Calculated properties

Q: What does GGA-PBEsol give for AlBiSbInO6 [R3] (at 2 GPa)?
A: The static dielectric constant is 32.1.